Computed values

(Be, Te)-codoped GaAs (10^20.3 and 10^18.2 cm⁻³, respectively) grown at 600 °C, an anion share of 0.55 and a hydrogen partial pressure of 10^0 bar; VASP (PBEsol) (remark: in holes, at the solubility limit); log10 doping limit (cm⁻³): 20.54